Computed values

## yttrium boride (YB$_2$) (P6/mmm, no. 191), lattice fixed to that of LuB$_2$
PBE results
density of states N(E) averaged over approximately E$_F$ ± 0.2 eV: 0.313 states/eV per atom
⟨v$_F$⟩: 5.966 10⁵ m/s

## GeSn$_4$C (P3m1, no. 156)
r2SCAN results
density of states N(E) averaged over approximately E$_F$ ± 0.2 eV: 0.308 states/eV per atom

## TaC (P-6m2), on the lattice of TaN
SCAN results
density of states N(E) averaged over approximately E$_F$ ± 0.2 eV: 0.678 states/eV per atom
⟨v$_F$⟩: 4.404 10⁵ m/s

## hcp Y (P6$_3$/mmc, no. 194)
r2SCAN results
remark: doubtful: the k-mesh, or the interpolation on it, may be too coarse
density of states N(E) averaged over approximately E$_F$ ± 0.2 eV: 1.765 states/eV per atom

## tetragonal rutile VO$_2$ (001), slab thickness = 4.2 Å
PBEsol results
density of states N(E) averaged over approximately E$_F$ ± 0.2 eV: 0.365 states/eV per atom
spin polarization near E$_F$: 97.36 %
maximum site-projected spin moment: 0.761 μ_B

## TaSiC$_2$ (P3m1, no. 156)
r2SCAN+D3(BJ)-ATM results
density of states N(E) averaged over approximately E$_F$ ± 0.2 eV: 0.248 states/eV per atom

## titanium selenide (TiSe) (P-6m2, no. 187), lattice fixed to that of TiS
PBE results
density of states N(E) averaged over approximately E$_F$ ± 0.2 eV: 0.180 states/eV per atom
⟨v$_F$⟩: 2.633 10⁵ m/s

## WC-type WN (11-20), slab thickness = 4.3 Å
PBEsol results
density of states N(E) averaged over approximately E$_F$ ± 0.2 eV: 0.647 states/eV per atom

## Ti2CGe MAX phase (P63/mmc), +1% biaxial strain in the (0001) plane
PBEsol results
density of states N(E) averaged over approximately E$_F$ ± 0.2 eV: 0.398 states/eV per atom
energy relative to the unstrained structure: 2.626 meV/atom
⟨σ$_∥$⟩ (tension positive): 3.139 GPa

## rock-salt HfC
r2SCAN results
density of states N(E) averaged over approximately E$_F$ ± 0.2 eV: 0.118 states/eV per atom

## CdZn2Sb2 (P-3m1)
LDA results
density of states N(E) averaged over approximately E$_F$ ± 0.2 eV: 0.272 states/eV per atom

## Nb$_2$IrCu intermetallic (Pmm2, no. 25)
r2SCAN+D3(BJ)-ATM results
density of states N(E) averaged over approximately E$_F$ ± 0.2 eV: 0.795 states/eV per atom
⟨v$_F$⟩: 3.429 10⁵ m/s

## WVS4 (P-6m2), -1% uniaxial strain along [1-100]
PBE+D3(BJ) results
density of states N(E) averaged over approximately E$_F$ ± 0.2 eV: 0.312 states/eV per atom
spin polarization near E$_F$: -33.98 %
maximum site-projected spin moment: 0.676 μ_B
energy relative to the unstrained structure: 1.186 meV/atom
applied uniaxial stress (σ > 0 for tension): -2.118 GPa

## L12 ScAl3 (Pm-3m)
r2SCAN results
density of states N(E) averaged over approximately E$_F$ ± 0.2 eV: 0.301 states/eV per atom
⟨v$_F$⟩: 7.839 10⁵ m/s
Drude plasma energy ħω_p averaged over directions: 5.931 eV
mean ρ$_0$ × λ over crystal directions: 13.16 10⁻¹⁶ Ω m²

## platinum gallium phosphide (Pt$_5$GaP) (P4/mmm, no. 123)
LDA results
density of states N(E) averaged over approximately E$_F$ ± 0.2 eV: 0.150 states/eV per atom

## TiZr2N3 (I4/mmm)
PBEsol results
density of states N(E) averaged over approximately E$_F$ ± 0.2 eV: 0.371 states/eV per atom
G$_H$: 165.6 GPa
modulus of elasticity (Hill average): 411.6 GPa
C$_{11}$: 489.5 GPa
C$_{12}$: 215.6 GPa
C$_{13}$: 111.3 GPa

## L12 SnNi$_3$
r2SCAN results
density of states N(E) averaged over approximately E$_F$ ± 0.2 eV: 0.653 states/eV per atom
⟨v$_F$⟩: 1.531 10⁵ m/s

## 4H-Ag (P63/mmc), at 5 GPa
SCC-DFTB (tight binding) results
density of states N(E) averaged over approximately E$_F$ ± 0.2 eV: 0.335 states/eV per atom
⟨v$_F$⟩: 11.45 10⁵ m/s

## TaVN2 (P-6m2)
LDA results
density of states N(E) averaged over approximately E$_F$ ± 0.2 eV: 0.321 states/eV per atom
⟨v$_F$⟩: 3.036 10⁵ m/s

## CSi$_3$ (P3m1, no. 156)
revTPSS results
density of states N(E) averaged over approximately E$_F$ ± 0.2 eV: 0.243 states/eV per atom
⟨v$_F$⟩: 5.727 10⁵ m/s

## CsCl-type TlCa
PBEsol results
density of states N(E) averaged over approximately E$_F$ ± 0.2 eV: 0.492 states/eV per atom
⟨v$_F$⟩: 9.083 10⁵ m/s
G$_H$: 19.70 GPa
modulus of elasticity (Hill average): 50.10 GPa
C$_{11}$: 49.30 GPa
C$_{12}$: 30.20 GPa

## strontium silicide (SrSi$_2$) (P-3m1, no. 164)
PBE results
density of states N(E) averaged over approximately E$_F$ ± 0.2 eV: 0.204 states/eV per atom
⟨v$_F$⟩: 6.198 10⁵ m/s
Drude plasma energy ħω_p averaged over directions: 3.058 eV
Drude plasma frequency for light polarized in the basal plane: 3.286 eV
c-axis unscreened plasma energy: 2.540 eV
mean ρ$_0$ × λ over crystal directions: 35.79 10⁻¹⁶ Ω m²

## BaLi (Pm-3m)
LDA results
density of states N(E) averaged over approximately E$_F$ ± 0.2 eV: 1.336 states/eV per atom
⟨v$_F$⟩: 3.945 10⁵ m/s

## NbWMo$_2$ intermetallic (Fm-3m, no. 225)
RPBE results
density of states N(E) averaged over approximately E$_F$ ± 0.2 eV: 0.491 states/eV per atom
⟨v$_F$⟩: 6.931 10⁵ m/s